Simulation summary

compound	symmetry	functional	result
FePtNi4	C2/m	EAM (force field)	unit cell volume (12 atoms) 135.5 Å³
Sc3Mn2IrSn3	Amm2	N12	cell volume (18 atoms) 335.6 Å³
Cu2Se	P-1	r2SCAN+rVV10	unit cell volume (Z = 6) 291.1 Å³
LuS	F-43m	PBE	unit cell volume 211.3 Å³; number of formula units Z 4
cubic diamond (C)	-	optB88-vdW	volume of the conventional unit cell (8 atoms) 46.01 Å³
Ag5PBr2	R-3m	PBEsol	unit cell volume (hexagonal axes, Z = 3) 518.0 Å³; volume per atom 21.58 Å³
TlAsF4	C2	SevenNet-l3i5 (machine-learned potential)	volume of the conventional unit cell 251.7 Å³; number of atoms in the cell 12
CsCl-type CaPd	Pm-3m	PBEsol	volume of the unit cell (Z = 1) 41.58 Å³